Computed values

9R hexagonal perovskite CsCoF3 by r²SCAN -> unit cell volume (hexagonal axes) 743.9 Å³, number of atoms in the cell 45
KNaBi2Ti2O8 in P21, #4 by r2SCAN+rVV10 -> cell volume V 384.7 Å³, number of atoms in the cell 28, volume per atom 13.74 Å³
KMgBi in P4/nmm, #129 by PBEsol+SOC -> unit cell volume 199.0 Å³, number of atoms in the cell 6
Bi6TiO14 in R32, #155 by r²SCAN -> cell volume V (hexagonal axes) 940.0 Å³, number of formula units Z 3, volume per atom 14.92 Å³
In3Al2As4Sb in R3m, #160 by HSE -> conventional cell volume (hexagonal axes) 821.7 Å³, number of formula units Z 3
HfTa3Se5O3 in Pmm2, #25 by SevenNet-l3i5 (machine-learned potential) -> volume of the unit cell (12 atoms) 242.9 Å³
NaBaBO3 in C2/m by GGA-PBEsol -> volume of the conventional unit cell (Z = 4) 322.0 Å³, volume per atom 13.42 Å³
FeGeP6 in C2/m, #12 by r²SCAN -> volume of the conventional unit cell 513.6 Å³, number of formula units Z 4, volume per atom 16.05 Å³
Re2AlGaSi2 in P4mm, #99 by PET-OMAD-S (machine-learned potential) -> unit cell volume 80.84 Å³, number of formula units Z 1, volume per atom 13.47 Å³
LiTmAu2 in Fm-3m by GGA-PBE -> unit cell volume (Z = 4) 313.8 Å³
MgGaO(BO3) in Pnma by r²SCAN -> unit-cell volume (Z = 4) 262.6 Å³
Mg4SnSiO8 in P3m1 by DFT-LDA -> conventional cell volume 153.9 Å³, number of formula units Z 1
HfTiSe2Te2 in P-3m1 by r2SCAN+rVV10 -> unit cell volume 156.5 Å³, number of formula units Z 1
Mg2La in I41/amd, #141 by PET-OMat-S (machine-learned potential) -> cell volume 338.7 Å³, number of formula units Z 4
vanadyl molybdate (VMoO5) in P4/n, #85 by r2SCAN+U -> unit cell volume 187.9 Å³, number of atoms in the cell 14
Ga2WN4 in P21, #4 by r2SCAN+rVV10 -> unit cell volume 318.6 Å³, number of atoms in the cell 28
Co2SbPO6 in Cmcm, #63 by GGA-PBEsol (remark: not the ground state) -> conventional cell volume 478.6 Å³, number of atoms in the cell 40
Mg2ZrTiO6 in P4/mmm by GGA-PBEsol -> unit cell volume (10 atoms) 123.5 Å³
SrCoHgGa2 in P4/mmm by TM -> unit cell volume (5 atoms) 104.7 Å³
Cu4MnSi2S7 in C2, #5 by GGA-PBEsol -> conventional cell volume (Z = 2) 487.9 Å³, volume per atom 17.42 Å³
RbO3I in R3m, #160 by r²SCAN -> unit cell volume (hexagonal axes) 278.5 Å³, number of atoms in the cell 15
bixbyite indium(III) oxide by HSE -> unit cell volume (80 atoms) 1042 Å³
CaBi4O9 in P2/c, #13 by r2SCAN+rVV10 -> unit cell volume (28 atoms) 404.3 Å³
ZnSn2GeO4 in Cm by MACE-MPA-0 (machine-learned potential) -> unit cell volume (Z = 2) 272.0 Å³
rutile magnesium fluoride in P42/mnm, #136 by optB88-vdW -> volume of the conventional unit cell (6 atoms) 68.34 Å³
vanadium monoxide (VO) in R3m, #160 by r2SCAN+U -> unit cell volume (hexagonal axes) 545.4 Å³, number of formula units Z 27
PdAs2H in Pmna, #53 by r²SCAN -> unit cell volume 121.0 Å³, number of formula units Z 2
baddeleyite-type titanium dioxide by PET-OMAD-S (machine-learned potential) -> conventional cell volume 114.4 Å³, number of atoms in the cell 12
RbK2ZrTeBrF4 in I4mm, #107 by r²SCAN -> unit cell volume (Z = 2) 553.0 Å³
ScPb2TaO6 in Pmm2, #25 by MACE-MPA-0 (machine-learned potential) -> cell volume V (10 atoms) 142.3 Å³
Cr2Tl in I4/mmm, #139 by r²SCAN -> unit-cell volume 89.37 Å³, number of atoms in the cell 6
tungsten disulfide (WS2) in P63/mmc, #194 by DFT-LDA -> unit cell volume (6 atoms) 103.2 Å³, volume per atom 17.20 Å³